LaNiAs2 (I-4m2) by DFT (r2SCAN) -> volume of the conventional unit cell (8 atoms) 164.0 Å³, volume per atom 20.50 Å³
Cu₂Ni₃Sn₂ (C2/m) by MACE-MPA-0 (machine-learned potential) -> volume of the conventional unit cell (Z = 2) 227.4 Å³
Cs₄AuH₃ (Pmmm) by PET-OMat-S (machine-learned potential) -> volume of the conventional unit cell 309.5 Å³, number of atoms in the cell 8
GdSc₄ (I4/mmm) by HISS (remark: doubtful) -> volume of the conventional unit cell (10 atoms) 273.7 Å³
ZrTiCl₈ (P2) by DFT-LDA -> volume of the conventional unit cell 235.7 Å³, number of atoms in the cell 10
Ti₆Al₂PN (C2/m) by r²SCAN+D3(BJ) -> volume of the conventional unit cell (Z = 2) 299.4 Å³
CsInI4 (I41/a) by HSEsol -> volume of the conventional unit cell 1194 Å³, number of atoms in the cell 24
YLuHgO₂ (I4mm) by optPBE-vdW -> volume of the conventional unit cell 184.0 Å³, number of formula units Z 2
Al5GeO2N5 (P63mc) by DFT (r2SCAN) -> volume of the conventional unit cell 262.6 Å³, number of atoms in the cell 26, volume per atom 10.10 Å³
Y5Pd4Ge6 (Immm) by DFT (r2SCAN) -> volume of the conventional unit cell (30 atoms) 591.3 Å³
Pd₃Co (P6₃/mmc) by DFT (PBEsol) -> volume of the conventional unit cell (Z = 2) 110.5 Å³
BiNbO4 (Pmn21) by DFT (PBE) -> volume of the conventional unit cell (12 atoms) 215.5 Å³
kesterite Cu₂CdGeSe₄ (I-4) by DFT (r2SCAN) -> volume of the conventional unit cell 370.9 Å³, number of formula units Z 2, volume per atom 23.18 Å³
Cr₂C (I4/mcm) by MACE-MPA-0 (machine-learned potential) -> volume of the conventional unit cell (12 atoms) 103.8 Å³, volume per atom 8.651 Å³
Na₆NI₃ (Fm-3m) by PET-MAD-S 1.6 (machine-learned potential) -> volume of the conventional unit cell 1214 Å³, number of formula units Z 4
α-Ga4GeO8 (C2/m) by PET-OMat-S+D3(BJ) (machine-learned potential) -> volume of the conventional unit cell (Z = 2) 289.5 Å³